Al5BiP4 (P1, triclinic), spin polarisation off / r2SCAN+rVV10 / ρ 3.49 g/cm3 / cohesive energy 4.07 eV per atom
Se4VY (I4_1/a, tetragonal) / hybrid DFT (HSE06) / ρ 5.060 g/cm3 / average nearest-neighbour interatomic distance 2.386 Å / cell length a 6.380 Å / c 14.70 Å / average Se-site bond length (first coordination sphere) 2.275 Å
Cd8Ge7OsP16 (I-4, tetragonal) / r2SCANh / ρ 4.89 g/cm3 / E_compound − E_competing phases 73 meV atom⁻¹
Cd3Ge2Se2Te3 (R3m, rhombohedral) / r2SCAN+rVV10 / ρ 5.85 g/cm3 / E_compound − E_competing phases 42 meV atom⁻¹ / cohesive energy 2.88 eV per atom
Fe-B-Ta glass (24 at.% B and 20 at.% Ta, balance Fe) / DFT (r2SCAN) (remark: a learned potential made the glass) / mass density 10.2 g/cm3
Fe-Co-Nb glass (29 at.% Co and 11 at.% Nb, balance Fe) / DFT (r2SCAN) (remark: a learned potential made the glass) / mass density 8.166 g/cm3 / average coordination number Z 12.69 / average nearest-neighbor bond length 2.613 Å / formation energy per atom (E_form) 0.096 eV per atom
S6ThZr2 (P31m, trigonal) / r2SCAN+rVV10 / ρ 4.49 g/cm3 / cohesive energy 5.93 eV per atom
Ag2FeGaTe4 (P-4m2, tetragonal) / r2SCAN+rVV10 / ρ 5.99 g/cm3 / E_compound − E_competing phases 58 meV atom⁻¹ / cohesive energy 3.18 eV per atom